First-principles data

| Formula | Symmetry | Method | Elastic tensor component C44 [GPa] | Elastic tensor component C55 [GPa] | Elastic tensor component C66 [GPa] |
|---|---|---|---|---|---|
| orthorhombic nickel indium antimonide (Ni6InSb) | Pmm2 | DFT-r2SCAN | 70.8 | 41.1 | 69.2 |